Q: What does DFT (PBEsol) give for B2 GaRh?
A: The calculated band gap is 0.00 eV.

Q: What does hybrid DFT (HSE06) give for Br₃CuRb₂ (Pnma)?
A: The calculated band gap is 3.66 eV.

Task: estimate the LDA (VWN) result for 2H-TaS2 (P63/mmc) (-1.5% uniaxial strain along [11-20]).
Answer: calculated band gap 0.00 eV

Task: estimate the DFT (r2SCAN) result for BaPdZn (P6₃/mmc).
Answer: calculated band gap 0.00 eV

Task: estimate the r2SCANh result for Na2PbF2I4 (I4/mmm).
Answer: calculated band gap 1.06 eV

Q: What does hybrid DFT (HSE06) give for a random solid solution of Sr₃VTiO₇ (I4/mmm)?
A: The calculated band gap is 2.36 eV.

Q: What does hybrid DFT (HSE06) give for AuFe₂Zr₃(101) (P4/mmm) (5.9 Å thick layer)?
A: The calculated band gap is 0.00 eV.

Q: What does hybrid DFT (HSE06) give for C28H32B2N8O2S4U (P-1)?
A: The calculated band gap is 2.74 eV.